Calculated properties

With DFT (r2SCAN), we obtain for Sr6C in P-31m a unit cell volume (7 atoms) of 329.2 Å³.

With rVV10, we obtain for C10H10F4N2Pt in C2/m a cell volume V of 519.2 Å³ and a number of atoms in the cell of 54.